First-principles data

Task: estimate the PBEsol+DMFT result for tetragonal Ta2CrIr (P4/mmm) (biaxially strained by -3.6% in the (001) plane, cell otherwise fixed).
Answer: γ 5.648 mJ/(mol K²)

Task: estimate the PBEsol+DMFT result for Hf2MnRh (P4/mmm).
Answer: γ 2.720 mJ/(mol K²)

Q: What does PBEsol+DMFT give for monoclinic Sc3HfZr2Ni6 (C2/m) ((001)-plane biaxial strain: +2%)?
A: The γ is 28.69 mJ/(mol K²).

Q: What does PBEsol+DMFT give for IrPd2AgO6 (R3) (on the lattice of IrNi2AgO6)?
A: The γ is 16.97 mJ/(mol K²).

Task: estimate the PBEsol+DMFT result for orthorhombic RuOCl2 (Immm) (P = 4 GPa).
Answer: γ 2.908 mJ/(mol K²)

Task: estimate the PBEsol+DMFT result for tetragonal V2PdCu (P4/mmm).
Answer: γ 14.120 mJ/(mol K²)

Task: estimate the PBEsol+DMFT result for a (101)-oriented surface of tetragonal Pd5Ni (P4/mmm) (d_slab = 5.3 Å).
Answer: γ 53.718 mJ/(mol K²)

Task: estimate the PBEsol+DMFT result for A15 Mo3Ir (P = 7.5 GPa).
Answer: γ 12.244 mJ/(mol K²)

Task: estimate the PBEsol+DMFT result for cubic MnAl (Pm-3m) (ε_[111] = +0.75%, uniaxial).
Answer: γ 44.06 mJ/(mol K²)

Q: What does PBEsol+DMFT give for Nb3Bi (Pm-3n)?
A: The γ is 3.392 mJ/(mol K²).

Q: What does PBEsol+DMFT give for monoclinic Ru2Co2Ni (P2/m) ((001)-plane biaxial strain: -2%)?
A: The γ is 59.50 mJ/(mol K²).

Task: estimate the PBEsol+DMFT result for HfNbP (P-62m).
Answer: γ 8.442 mJ/(mol K²)

Task: estimate the PBEsol+DMFT result for cubic V6PtMg (Pm-3).
Answer: γ 40.176 mJ/(mol K²)

Q: What does PBEsol+DMFT give for PtPd3Ni4 (I4/mmm)?
A: The γ is 93.44 mJ/(mol K²).

Q: What does PBEsol+DMFT give for a (001)-oriented surface of triclinic SrCuO4 (P-1) (d_slab = 12.2 Å)?
A: The γ is 6.006 mJ/(mol K²).

Task: estimate the PBEsol+DMFT result for delta-Al3Ni2.
Answer: γ 3.510 mJ/(mol K²)

Q: What does PBEsol+DMFT give for tetragonal Ni3Sb (I4/mmm)?
A: The γ is 10.964 mJ/(mol K²).

Task: estimate the PBEsol+DMFT result for NdNiSb2 (P4/nmm).
Answer: γ 7.588 mJ/(mol K²)

Task: estimate the PBEsol+DMFT result for monoclinic Mg3Y4Fe2 (P2/m).
Answer: γ 53.397 mJ/(mol K²)

Q: What does PBEsol+DMFT give for PdPt7Ge2 (Cm)?
A: The γ is 12.93 mJ/(mol K²).

Q: What does PBEsol+DMFT give for orthorhombic CdRu2P (Cmcm)?
A: The γ is 10.108 mJ/(mol K²).

Q: What does PBEsol+DMFT give for a two-dimensional (2D) nanosheet of monoclinic VTeSe4 (C2/m) (1 ML)?
A: The γ is 38.556 mJ/(mol K²).

Q: What does PBEsol+DMFT give for rhombohedral SrNbO2 (R-3m)?
A: The γ is 5.228 mJ/(mol K²).

Q: What does PBEsol+DMFT give for monoclinic V6C3N2 (C2/m)?
A: The γ is 20.13 mJ/(mol K²).

Task: estimate the PBEsol+DMFT result for FeB-type TiSi.
Answer: γ 1.338 mJ/(mol K²)

Task: estimate the PBEsol+DMFT result for fcc Co (uniaxial ε_[001] = -3%, ε_⊥ = 0).
Answer: γ 10.55 mJ/(mol K²)
In the lab, unstrained Co (P63/mmc) shows a Sommerfeld coefficient of 4.73 mJ/(mol K²) (low-temperature specific heat).

Task: estimate the PBEsol+DMFT result for rhombohedral TiCo3 (R-3m).
Answer: γ 27.232 mJ/(mol K²)

Q: What does PBEsol+DMFT give for tetragonal Mn2GeAl (P4/mmm)?
A: The γ is 35.812 mJ/(mol K²).

Q: What does PBEsol+DMFT give for tetragonal LaMnCoP2 (I-4m2)?
A: The γ is 8.840 mJ/(mol K²).

Task: estimate the PBEsol+DMFT result for trigonal TaTiVN3 (P3).
Answer: γ 4.668 mJ/(mol K²)

Task: estimate the PBEsol+DMFT result for ScRhCoCd (Imm2).
Answer: γ 11.128 mJ/(mol K²)

Task: estimate the PBEsol+DMFT result for orthorhombic NiAsS (Pmn2_1).
Answer: γ 5.841 mJ/(mol K²)